Formula & Symmetry & Method & Remark & Result \\
\hline
orthorhombic Yb$_2$CdSb$_2$ & Cmc2$_1$ & r²SCAN + spin-orbit coupling & The undoped crystal's own electrons and holes change the coefficient by 10 μV/K or more up to 10²¹ per cm³ at 300 K, up to 10²¹ at 600 K and up to 10²¹ at 900 K, and the second set's often at heavier doping and lower temperature too. Those values, of which some even have their sign reversed, hang on the overlap, and on giving electrons and holes the same relaxation time. r2SCAN can close a real gap. HSE06 gives these bands no gap; The holes are so heavy that they may hop rather than move in bands, which the calculation assumes & intrinsic S at room temperature (DOS scattering model) -101 μV/K; intrinsic S at T = 600 K (DOS scattering model) -58 μV/K; intrinsic S at T = 900 K (DOS scattering model) -27 μV/K \\
Ag2TeSe2S & Cc & HSE06 + spin-orbit coupling & - & intrinsic S at T = 600 K (DOS scattering model) -306 μV/K; intrinsic S at T = 900 K (DOS scattering model) -120 μV/K \\
tetragonal RbBa$_4$Sb$_3$O & I4/mcm & r²SCAN + spin-orbit coupling & The undoped crystal's own electrons and holes change the coefficient by 10 μV/K or more up to 10¹⁸ per cm³ at 900 K, and the second set's often at heavier doping and lower temperature too. Those values hang on the gap, and on giving electrons and holes the same relaxation time. r2SCAN usually makes a gap too narrow. HSE06 gives these bands a gap of 1.51 eV & intrinsic S at T = 600 K (DOS scattering model) 114 μV/K; intrinsic S at T = 900 K (DOS scattering model) -174 μV/K \\
monoclinic As$_2$SeS$_2$ & P2$_1$/c & HSE06 + spin-orbit coupling & - & intrinsic S at T = 900 K (DOS scattering model) -897 μV/K \\
orthorhombic BaYAgTeSe$_2$ & Cmcm & HSE06 + spin-orbit coupling & - & intrinsic S at T = 900 K (DOS scattering model) 105 μV/K \\
Cd4Te3Se & R3m & HSE06 + spin-orbit coupling & - & intrinsic S at T = 600 K (DOS scattering model) -760 μV/K; intrinsic S at T = 900 K (DOS scattering model) -518 μV/K \\
half-Heusler ZrCoBi & - & r²SCAN + spin-orbit coupling & The undoped crystal's own electrons and holes change the coefficient by 10 μV/K or more up to 10¹⁹ per cm³ at 900 K, and the second set's often at heavier doping and lower temperature too. Those values hang on the gap, and on giving electrons and holes the same relaxation time. HSE06 gives these bands a gap of 1.24 eV & intrinsic S at T = 600 K (DOS scattering model) -208 μV/K; intrinsic S at T = 900 K (DOS scattering model) -306 μV/K \\
NiAs-type MgTe & - & r²SCAN + spin-orbit coupling & The undoped crystal's own electrons and holes change the coefficient by 10 μV/K or more up to 10¹⁸ per cm³ at 900 K, and the second set's often at heavier doping and lower temperature too. Those values hang on the gap, and on giving electrons and holes the same relaxation time. r2SCAN usually makes a gap too narrow. HSE06 gives these bands a gap of 1.24 eV & intrinsic S at T = 600 K (DOS scattering model) -856 μV/K; intrinsic S at T = 900 K (DOS scattering model) -622 μV/K \\
monoclinic Ge$_3$AsP$_2$ & C2/m & r²SCAN + spin-orbit coupling & The undoped crystal's own electrons and holes change the coefficient by 10 μV/K or more up to 10¹⁹ per cm³ at 900 K, and the second set's often at heavier doping and lower temperature too. Those values hang on the gap, and on giving electrons and holes the same relaxation time. r2SCAN usually makes a gap too narrow. HSE06 gives these bands a gap of 1.07 eV & intrinsic S at T = 600 K (DOS scattering model) 149 μV/K; intrinsic S at T = 900 K (DOS scattering model) 201 μV/K \\
monoclinic Sc$_2$S$_3$ & C2/c & r²SCAN + spin-orbit coupling & - & intrinsic S at T = 900 K (DOS scattering model) -342 μV/K \\
tetragonal K$_4$OBr$_2$ & I4/mmm & r²SCAN + spin-orbit coupling & - & intrinsic S at T = 900 K (DOS scattering model) -768 μV/K \\
rhombohedral ScAlCO & R$\bar{3}$m & HSE06 + spin-orbit coupling & - & intrinsic S at T = 600 K (DOS scattering model) 134 μV/K; intrinsic S at T = 900 K (DOS scattering model) 138 μV/K \\
NdTe2 & P4/nmm & r²SCAN + spin-orbit coupling & The undoped crystal's own electrons and holes change the coefficient by 10 μV/K or more up to 10²⁰ per cm³ at 300 K, up to 10²¹ at 600 K and up to 10²¹ at 900 K, and the second set's often at heavier doping and lower temperature too. Those values, of which some even have their sign reversed, hang on the overlap, and on giving electrons and holes the same relaxation time. r2SCAN can close a real gap & intrinsic S at room temperature (DOS scattering model) 9 μV/K; intrinsic S at T = 600 K (DOS scattering model) 14 μV/K; intrinsic S at T = 900 K (DOS scattering model) 15 μV/K \\
rhombohedral TlTbS$_2$ & R$\bar{3}$m & r²SCAN + spin-orbit coupling & - & intrinsic S at T = 900 K (DOS scattering model) 941 μV/K \\
orthorhombic BaCuScTe$_3$ & Cmcm & r²SCAN + spin-orbit coupling & The undoped crystal's own electrons and holes change the coefficient by 10 μV/K or more up to 10¹⁹ per cm³ at 600 K and up to 10¹⁹ at 900 K, and the second set's often at heavier doping and lower temperature too. Those values hang on the gap, and on giving electrons and holes the same relaxation time. r2SCAN usually makes a gap too narrow. HSE06 gives these bands a gap of 0.60 eV & intrinsic S at room temperature (DOS scattering model) 333 μV/K; intrinsic S at T = 600 K (DOS scattering model) 162 μV/K; intrinsic S at T = 900 K (DOS scattering model) 102 μV/K \\
orthorhombic CuSi$_2$P$_3$ & Imm2 & r²SCAN + spin-orbit coupling & The undoped crystal's own electrons and holes change the coefficient by 10 μV/K or more up to 10²⁰ per cm³ at 300 K, up to 10²⁰ at 600 K and up to 10²⁰ at 900 K, and the second set's often at heavier doping and lower temperature too. Those values, of which some even have their sign reversed, hang on the overlap, and on giving electrons and holes the same relaxation time. r2SCAN can close a real gap. HSE06 gives these bands a gap of 0.27 eV & intrinsic S at room temperature (DOS scattering model) -25 μV/K; intrinsic S at T = 600 K (DOS scattering model) -17 μV/K; intrinsic S at T = 900 K (DOS scattering model) -8 μV/K \\